Computed values

| Formula | Space group | Method | Electron effective mass m* [m0] |
|---|---|---|---|
| CuCdAlSe3 | Cm | revTPSS | 0.09 |